With r2SCAN+rVV10, we obtain for a gallium(111)/AlB2-type yttrium disilicide (10-10) stack a W_sep of 1.49 J/m^2, a minimum interfacial distance of 2.43 Å and a work function of the film minus that of the substrate of -0.22 eV.
With r2SCAN+rVV10, we obtain for F-43m InAs(100) on Fm-3m PbS(100) a W_sep of 0.686 J/m^2, a minimum interfacial distance of 2.63 Å and a potential step due to the interface dipole of 0.451 eV.
Calculations on a ditantalum boride (001)/beryllium telluride (100) stack with r2SCAN+rVV10 (remark: this method failed a lab check: work of separation) yield a W_sep of 2.05 J/m^2.
With r2SCAN+rVV10, we obtain for an aluminum carbide (0001)/lanthanum yttrium oxide (110) stack a W_sep of 1.28 J/m^2, a minimum interfacial distance of 1.83 Å and a potential step due to the interface dipole of 1.94 eV.
Calculations on a KErS2(10-14)/ditellurium pentoxide (001) stack with r2SCAN+rVV10 yield a W_sep of 0.640 J/m^2, a minimum interfacial distance of 2.21 Å and a potential step due to the interface dipole of -0.584 eV.
Calculations on cerium(111)/Sr-terminated orthorhombic perovskite-structured strontium zirconate (010) with r2SCAN+rVV10 (remark: this method failed a lab check: a work of adhesion's change between two substrates) yield a W_sep of 1.21 J/m^2, a work of adhesion Wad (at most 2γ_metal) of 1.21 J/m^2 and a contact angle (CA) of 99 °.
With r2SCAN+rVV10, we obtain for a lanthanum copper oxyselenide (101)/KNdTe2(0001) stack a W_sep of 0.92 J/m^2, a minimum interfacial distance of 2.78 Å and a potential step due to the interface dipole of 0.83 eV.
Calculations on P-62m SrAs(10-10) on Pm-3m BaSnO3(100) with r2SCAN+rVV10 yield a W_sep of 2.05 J/m^2, a minimum interfacial distance of 2.45 Å and a potential step due to the interface dipole of -0.942 eV.
Calculations on a copper(100)/YCuS2(100) stack, lattice match 2 with r2SCAN+rVV10 (remark: this method failed a lab check: work of separation) yield a W_sep of 1.27 J/m^2.
Calculations on a tin selenide (010) (Cmcm)/silicon triboride (100) stack with r2SCAN+rVV10 yield a W_sep of 1.99 J/m^2, a minimum interfacial distance of 2.05 Å and a potential step due to the interface dipole of -0.646 eV.
Calculations on a beryllium telluride (110)/strontium titanate (110) stack with r2SCAN+rVV10 yield a W_sep of 1.50 J/m^2, a minimum interfacial distance of 1.56 Å and a potential step due to the interface dipole of 1.44 eV.
Calculations on P63/mmc CuScO2(10-10) on P63/mmc ScAl3C3(0001) with r2SCAN+rVV10 yield a W_sep of 1.07 J/m^2, a minimum interfacial distance of 2.17 Å and a potential step due to the interface dipole of 0.299 eV.
Calculations on a tungsten carbide (10-10)/nickel monosilicide (111) stack with r2SCAN+rVV10 yield a W_sep of 3.72 J/m^2, a minimum interfacial distance of 1.85 Å and a work function of the film minus that of the substrate of 0.914 eV.
With r2SCAN+rVV10, we obtain for a Hf5Si3(10-10)/vanadium monoboride (010) stack a W_sep of 4.79 J/m^2, a minimum interfacial distance of 2.55 Å and a work function of the film minus that of the substrate of 0.08 eV.
Calculations on P63/mmc MoS2(0001) on F-43m GaAs(110) with r2SCAN+rVV10 yield a W_sep of 0.259 J/m^2, a minimum interfacial distance of 3.42 Å and a potential step due to the interface dipole of 0.150 eV.
Calculations on a selenium dioxide (100)/MgAl2C2(10-11) stack with r2SCAN+rVV10 yield a W_sep of 1.30 J/m^2, a minimum interfacial distance of 1.83 Å and a potential step due to the interface dipole of 1.78 eV.
Calculations on R-3m B13C2(0001) on P-6m2 WC(11-20) with r2SCAN+rVV10 yield a W_sep of 5.50 J/m^2, a minimum interfacial distance of 1.59 Å and a work function of the film minus that of the substrate of 0.440 eV.
With r2SCAN+rVV10, we obtain for P63/mmc Ta4AlC3(0001) on P63/mmc WS2(0001) (remark: this method failed a lab check: work of separation) a W_sep of 2.13 J/m^2.
Calculations on Cmcm YGe3(010) on Cmcm BaPd(010) with r2SCAN+rVV10 yield a W_sep of 1.63 J/m^2, a minimum interfacial distance of 2.43 Å and a work function of the film minus that of the substrate of 2.60 eV.
With r2SCAN+rVV10, we obtain for an osmium diantimonide (101)/Ag2GeS3(100) stack a W_sep of 0.71 J/m^2, a minimum interfacial distance of 2.43 Å and a potential step due to the interface dipole of -0.02 eV.
With r2SCAN+rVV10, we obtain for a monoclinic gallium oxide (100)/silver aluminum sulfide (101) stack a W_sep of 0.625 J/m^2, a minimum interfacial distance of 1.87 Å and a potential step due to the interface dipole of -1.27 eV.
Calculations on a strontium(0001)/cubic cadmium selenide (110) stack with r2SCAN+rVV10 (remark: this method failed a lab check: work of separation) yield a W_sep of 1.53 J/m^2.
With r2SCAN+rVV10, we obtain for an YPd3(110)/boron phosphide (110) stack (remark: this method failed a lab check: work of separation) a W_sep of 2.69 J/m^2.
Calculations on an indium antimonide (111)A/rhombohedral alumina(0001) stack with r2SCAN+rVV10 yield a W_sep of 0.901 J/m^2 and a minimum interfacial distance of 2.39 Å.
Calculations on a nickel monoaluminide (110)/rhombohedral alumina(01-12) stack, lattice match 2 with r2SCAN+rVV10 (remark: this method failed a lab check: work of separation) yield a W_sep of 1.20 J/m^2.
With r2SCAN+rVV10, we obtain for a TaNi3(010)/titanium carbide (100) stack a W_sep of 4.74 J/m^2, a minimum interfacial distance of 1.86 Å and a work function of the film minus that of the substrate of 0.132 eV.
Calculations on a germanium monosulfide (100)/magnesium sulfide (100) stack with r2SCAN+rVV10 yield a W_sep of 0.34 J/m^2, a minimum interfacial distance of 3.07 Å and a potential step due to the interface dipole of 0.26 eV.
Calculations on F-43m GaAs(110) on P-3m1 MgO2H2(0001), fit 2 with r2SCAN+rVV10 yield a W_sep of 0.212 J/m^2, a minimum interfacial distance of 2.70 Å and a potential step due to the interface dipole of 0.182 eV.
With r2SCAN+rVV10, we obtain for P42/mnm SnO2(100) on Pmc21 AlGaN2(010) [wurtzite (10-10)], fit 2 a W_sep of 1.32 J/m^2, a minimum interfacial distance of 1.88 Å and a potential step due to the interface dipole of 0.900 eV.
Calculations on a diplatinum silicide (101)/hafnium disulfide (0001) stack with r2SCAN+rVV10 (remark: this method failed a lab check: work of separation) yield a W_sep of 0.592 J/m^2.
Calculations on tantalum(110)/monazite-structured lanthanum phosphate (001) with r2SCAN+rVV10 (remark: this method failed its lab check) yield a W_sep of 1.24 J/m^2, a work of adhesion Wad (at most 2γ_metal) of 1.24 J/m^2 and a contact angle (CA) of 125 °.
With r2SCAN+rVV10, we obtain for an InGaP2(100) [zincblende (110)]/strontium selenide (100) stack a W_sep of 0.438 J/m^2, a minimum interfacial distance of 2.82 Å and a potential step due to the interface dipole of 1.35 eV.